Computed values

According to HSE06, wolframite InTaO4 (+1% biaxial strain parallel to (001)) has a lowest optical phonon frequency at Γ (imaginary shown as negative) of 107.2 1/cm. According to PET-OMat-S (machine-learned potential), Ba2HfS2Se2 in #139 (+2.4% biaxial strain parallel to (001)) has a lowest optical phonon frequency at Γ (imaginary shown as negative) of 32.05 1/cm. According to GAM, Ru4NiAu in #123 has a lowest optical phonon frequency at Γ (imaginary shown as negative) of 68.34 1/cm. At the HSE06 level, Ba4PBiO in #107 (+0.75% [100]/[001] shear strain) shows a lowest optical phonon frequency at Γ (imaginary shown as negative) of 32.46 1/cm. According to r²SCAN, InBPSb in #160 has a lowest optical phonon frequency at Γ (imaginary shown as negative) of 25.61 1/cm. At the PET-MAD-S 1.6 (machine-learned potential) level, Ti6PtAl in #200 shows a lowest optical phonon frequency at Γ (imaginary shown as negative) of 116.9 1/cm. According to PBEsol, Ta3AlC2 in #194 (under uniaxial strain of +1.5% in the [1-100] direction, other dimensions fixed) has a lowest optical phonon frequency at Γ (imaginary shown as negative) of 48.75 1/cm. At the SevenNet-0 (machine-learned potential) level, FeZn2 in Cmcm (remark: doubtful: it relaxed to a cell whose proportions differ from the given one's by over 8%) shows a lowest optical phonon frequency at Γ (imaginary shown as negative) of 52.61 1/cm.